DFT results

tetragonal HfTi$_2$Al$_4$ in I4/mmm | optB88-vdW | volume of the conventional unit cell (14 atoms) 238.9 Å³
monoclinic Hf$_3$ZrO$_8$ in P2/m | DFT-PBEsol | volume of the conventional unit cell 149.2 Å³ | number of formula units Z 1 | volume per atom 12.44 Å³
tetragonal Pd$_7$Al in I4/mmm | MEAM (force field) | volume of the conventional unit cell (Z = 2) 228.8 Å³
orthorhombic mercuric oxide | rev-vdW-DF2 | volume of the conventional unit cell 135.7 Å³ | number of formula units Z 4
Ca5B3O9F in Cm | DFT-PBEsol | volume of the conventional unit cell (36 atoms) 447.4 Å³
monoclinic Cu$_{16}$In$_7$VO$_{32}$ in C2 | r2SCAN+U | volume of the conventional unit cell (112 atoms) 1141 Å³
orthorhombic La$_3$Cu$_{11}$ in Immm | r2SCAN+rVV10 | volume of the conventional unit cell (28 atoms) 464.0 Å³
orthorhombic BaSrCdAs$_2$ in Cmc2$_1$ | DFT-r2SCAN | volume of the conventional unit cell (20 atoms) 612.7 Å³
hexagonal NiTa$_3$S$_6$ in P6$_3$22 | DFT-r2SCAN | volume of the conventional unit cell (Z = 2) 346.2 Å³
monoclinic Co$_2$Nb$_3$Ge$_4$ in C2/m | PET-OMat-S (machine-learned potential) | volume of the conventional unit cell 276.9 Å³ | number of atoms in the cell 18
monoclinic AlInTa$_2$O$_8$ in Cm | DFT-r2SCAN | volume of the conventional unit cell 314.1 Å³ | number of atoms in the cell 24 | volume per atom 13.09 Å³
hexagonal strontium hydride chloride in P6$_3$/mmc | RPBE | volume of the conventional unit cell (Z = 2) 131.2 Å³ | volume per atom 21.87 Å³
tetragonal V$_2$Ru$_3$In in P4/mmm | DFT-r2SCAN | volume of the conventional unit cell (6 atoms) 86.82 Å³
monoclinic RbTl$_7$Mn$_2$O$_6$ in C2/m | PBE+U | volume of the conventional unit cell (Z = 2) 714.6 Å³
tetragonal Co$_4$IrPd$_4$ in I4/mmm | DFT-r2SCAN | volume of the conventional unit cell (Z = 2) 238.5 Å³
TaNb2C3 in C2/m | DFT-PBEsol | volume of the conventional unit cell 263.3 Å³ | number of formula units Z 4 | volume per atom 10.97 Å³